DFT results

monoclinic La6AsSe5 (C2/m, monoclinic)
functional: r²SCAN+rVV10
wavelength (dip in reflectance): 600 nm
reflectance (dip in reflectance): 13 %